compound	symmetry	case	functional	remark	result
BaIrRhSi₂ (100)	#119	8.2 Å film	DFT (r2SCAN)	-	γ_surf 1.4 J/m^2
CdHgMg₂S₄ (102)	#121	-	DFT (r2SCAN)	-	γ_surf 0.5 J/m^2
As₂CaZn₂	#164	Li-on-Ca substitution (Li_Ca), in the growth that favours it most	r2SCAN with HSE06 band edges	-	formation energy (charge 0, Fermi level at VBM) 0.28 eV; formation energy (charge -1, Fermi level at VBM) 0.29 eV
HfNb₂	#187	-	MACE-MPA-0 (machine-learned potential)	-	minimum optical phonon frequency ω_min at the Γ point (imaginary modes negative) -94.57 cm⁻¹
YSc3Mg3	P63/m	-	DFT (r2SCAN)	-	cell volume per atom 25 Å3/atom
åkermanite-type CoO₇Si₂Sr₂ (110)	-	outermost layer Sr, subsurface 2 O, from the bulk band edges	r2SCAN+U	-	surface electron affinity χ 0.6 eV
CuBSeS	Cc	Be on B's site	hybrid DFT (HSE06)	-	(−/0) defect level above the top of the valence band 0.07 eV; (−/0) defect level below the bottom of the conduction band 2.31 eV
dibarium silicate	#139	-	hybrid DFT (HSE06)	-	computed VBM–CBM gap 4.6 eV
BLaRh₃Sn	#63	-	DFT (r2SCAN)	-	imaginary dielectric function ε2 (interband only) at 0.5 eV 26; imaginary dielectric function ε2 (interband only) at 0.75 eV 32; imaginary dielectric function ε2 (interband only) at 1 eV 29; imaginary dielectric function ε2 (interband only) at 1.25 eV 28; imaginary dielectric function ε2 (interband only) at 1.5 eV 25; imaginary dielectric function ε2 (interband only) at 2 eV 19
a-Al₀.₂₅Hf₀.₁₂₅O₀.₆₂₅	-	Li interstitial defect (Liᵢ), mean over sites	DFT (r2SCAN)	the same calculation in HSE06 failed its lab check; a learned potential made the glass	(0/+) defect level above the top of the valence band 4.10 eV
F₆NiRh	#148	-	r2SCAN+U	-	electron effective mass in the ab plane 15 mₑ; me*[001] 9.2 mₑ
CeSe₃Yb (001)	#63	outermost layer CeSe, subsurface Se and, on the other side, outermost layer Se, subsurface Yb	r2SCAN+rVV10	-	surface energy averaged over both terminations 0.85 J/m^2; mean tensile surface stress τ (in-plane average) -0.8 N/m
BiInGe2Te6	R3	-	r2SCAN+rVV10	-	ρ_calc 6.26 g/cc; energy relative to the most stable decomposition products -3 meV atom⁻¹; atomisation energy per atom 3.06 eV atom⁻¹
Al₅CoRh₄	#123	-	DFT (r2SCAN)	-	net magnetization 0.1 μB per atom
2H-silver cobaltite	-	at 300 K	r2SCAN+U	-	lattice thermal conductivity along the a axis 99 W m⁻¹ K⁻¹; lattice contribution to the b-axis thermal conductivity 99 W m⁻¹ K⁻¹; lattice thermal conductivity along [001] 44 W m⁻¹ K⁻¹
a-Se₅₁Ge₂₉Sb₂₀	-	-	r2SCAN+rVV10	a learned potential made the glass	harmonic vibrational heat capacity per unit mass at 100 K 0.209 J g⁻¹ K⁻¹; harmonic vibrational heat capacity per unit mass at 150 K 0.246 J g⁻¹ K⁻¹; harmonic vibrational heat capacity per unit mass at 200 K 0.264 J g⁻¹ K⁻¹; harmonic vibrational heat capacity per unit mass at 250 K 0.273 J g⁻¹ K⁻¹; harmonic vibrational heat capacity per unit mass at 300 K 0.278 J g⁻¹ K⁻¹; harmonic vibrational heat capacity per unit mass at 400 K 0.284 J g⁻¹ K⁻¹
tetrabromophosphonium tribromide (111)	#62	outermost layer Br, subsurface Br and 2 Br, from the bulk band edges	hybrid DFT (HSE06)	-	surface electron affinity χ 4.3 eV
Na2PtBr4	I4/mmm	-	r2SCAN+rVV10	-	computed minimum direct band gap 1.74 eV; computed fundamental gap including spin–orbit effects 1.49 eV
4H-SiC	P63mc	Rh on C's site, site 2a at 0 0 0.19	DD-RSH-CAM	-	zero-phonon line energy E_ZPL for capture of a hole by the defect with charge 0 2.61 eV; Franck–Condon shift for hole capture at charge 0 0.90 eV; mean phonon energy of the q → q + 1 hole-capture transition with q = 0 51 meV; classical hole capture barrier from the configuration coordinate diagram (initial charge 0) 0.82 eV; PL band maximum ħω_max for radiative capture of a VBM hole in charge state 0 1.71 eV; photoluminescence linewidth at 300 K for recombination of a valence-band hole with the defect in charge state 0 0.58 eV
Pnma Ni2Si(001) on Pnma PbBr2(100)	-	-	r2SCAN+rVV10	-	shortest film–substrate distance 2.32 Å; interface dipole barrier -1.25 eV
BFe₂O₁₂P₃	#176	-	MS2	-	E_f -2.1 eV atom⁻¹
As₆Ca₈Sr	#148	-	r2SCAN+rVV10	-	energy above the convex hull 20 meV atom⁻¹; atomisation energy per atom 3.90 eV atom⁻¹; ρ_calc 3.30 g/cc
Hg₃Se₂Te	#9	-	r2SCAN with spin–orbit coupling	The undoped crystal's own electrons and holes change the coefficient by 10 μV/K or more up to 10¹⁹ per cm³ at 300 K, up to 10²⁰ at 600 K and up to 10²⁰ at 900 K, and the second set's often at heavier doping and lower temperature too. Those values, of which some even have their sign reversed, hang on the gap, and on giving electrons and holes the same relaxation time. r2SCAN can close a real gap. HSE06 gives these bands a gap of 0.01 eV	S (undoped, third-best conducting axis, 300 K) -64 μV K⁻¹; S (undoped, third-best conducting axis, 600 K) -58 μV K⁻¹; S (undoped, third-best conducting axis, 900 K) -53 μV K⁻¹
LaZn₂	#227	-	DFT (r2SCAN)	-	imaginary dielectric function ε2 (interband only) at 3 eV 8.7; imaginary dielectric function ε2 (interband only) at 5 eV 7.5